Simulation summary

InNbO4 in I4_1/a (in the BiNbO4 lattice) was studied in DFT-r2SCAN, where its mean distance to the nearest neighbour equals 1.973 Å and its mean distance from the In site to its 8 nearest neighbours equals 2.424 Å.
Within DFT-HSE06, a Cd5S3SeTe(010) slab in Imm2 (thickness t = 6.4 Å) is found to have a mean distance to the nearest neighbour of 2.543 Å, a distance between the film's outermost nuclei of 5.024 Å and a shortest distance between two atoms of 2.480 Å.
Within DFT-r2SCAN, CrCuTe4 in P2/m (under biaxial strain of +3% in the (100) plane, other dimensions fixed) is found to have a mean distance to the nearest neighbour of 2.690 Å, a shortest distance from Cu to its first shell of neighbours of 2.601 Å and a longest distance from Cu to its first shell of neighbours of 2.601 Å.
Within DFT-r2SCAN, a LuIrSn(10-10) slab in P-62m (thickness t = 12.9 Å) is found to have a mean distance to the nearest neighbour of 2.755 Å, a distance between the film's outermost nuclei of 11.27 Å and a shortest distance between two atoms of 2.677 Å.
a Zr6PtPd(100) slab in I4/mmm (thickness t = 9.3 Å) was studied in DFT-r2SCAN, where its mean distance to the nearest neighbour equals 2.835 Å, its distance between the film's outermost nuclei equals 7.028 Å and its shortest distance between two atoms equals 2.710 Å.
WMoP2As2 in Cm (under biaxial strain of +2.25% in the (010) plane, other dimensions fixed) was studied in DFT-r2SCAN, where its mean distance to the nearest neighbour equals 2.386 Å, its shortest distance from As to its first shell of neighbours equals 2.328 Å and its longest distance from As to its first shell of neighbours equals 2.703 Å.
a Ti4MoIr5(110) slab in P4/mmm (thickness t = 4.0 Å) was studied in DFT-r2SCAN, where its mean distance to the nearest neighbour equals 2.574 Å, its distance between the film's outermost nuclei equals 2.319 Å and its shortest distance between two atoms equals 2.448 Å.
SbPTeSe2 in Cm (in the SbAsTeSe2 lattice) was studied in r²SCAN+D3(BJ), where its mean distance to the nearest neighbour equals 2.545 Å and its mean distance from the P site to its first shell of neighbours equals 2.365 Å.
Within DFT-r2SCAN, BeNaAgSiSe4 in I-4 (-2.4% strain along the [110] axis, no transverse cell relaxation) is found to have a mean distance to the nearest neighbour of 2.346 Å, a shortest distance from Ag to its first shell of neighbours of 2.689 Å and a longest distance from Ag to its first shell of neighbours of 2.727 Å.
A two-dimensional structure of NiSe2 in P-3m1 (5-layer slab) was studied in r²SCAN+D3(BJ), where its mean distance to the nearest neighbour equals 2.377 Å, its height between the outermost atoms equals 22.39 Å and its mean spacing of the layers equals 4.981 Å.
Within DFT-r2SCAN, In4N2PAs in Pm (+6.75% shear deformation between [010] and [001]) is found to have a mean distance to the nearest neighbour of 2.273 Å, a shortest distance from In to its first shell of neighbours of 2.165 Å and a longest distance from In to its first shell of neighbours of 2.575 Å.
The (100) surface of Ba3Al2Ge2 in Immm (4.3 Å film) was studied in DFT-r2SCAN, where its mean distance to the nearest neighbour equals 2.842 Å, its distance between the film's outermost nuclei equals 3.183 Å and its shortest distance between two atoms equals 2.385 Å.
YSi in Cmcm (in the YGa lattice) was studied in DFT-PBEsol, where its mean distance to the nearest neighbour equals 2.802 Å and its mean distance from the Si site to its 2 nearest neighbours equals 2.593 Å.
a Pt2Te(0001) slab in P6_3/mmc (thickness t = 17.4 Å) was studied in DFT-r2SCAN, where its mean distance to the nearest neighbour equals 2.662 Å, its distance between the film's outermost nuclei equals 16.01 Å and its shortest distance between two atoms equals 2.604 Å.
Within DFT-r2SCAN, a K2Ag2GeSe4(010) slab in Fddd (thickness t = 6.8 Å) is found to have a mean distance to the nearest neighbour of 2.591 Å, a distance between the film's outermost nuclei of 6.128 Å and a shortest distance between two atoms of 2.346 Å.
Within DFT-r2SCAN, CdZn5Se2Te4 in P3m1 (on the lattice of MgZn5Se2Te4) is found to have a mean distance to the nearest neighbour of 2.570 Å and a mean distance from the Cd site to its 4 nearest neighbours of 2.763 Å.